First-principles data

compound; space group; functional; vibrational Helmholtz energy A_vib at 50 K [meV per atom]; vibrational Helmholtz energy A_vib at 100 K [meV per atom]; vibrational Helmholtz energy A_vib at 200 K [meV per atom]; vibrational Helmholtz energy A_vib at 298 K [meV per atom]; vibrational Helmholtz energy A_vib at 600 K [meV per atom]; vibrational Helmholtz energy A_vib at 1000 K [meV per atom]
Au2HgF8; #124; r2SCAN meta-GGA; 47; 43; 25; -1; -122; -339
NaPO3NH3; P63; r2SCAN meta-GGA; 169; 168; 162; 152; 94; -24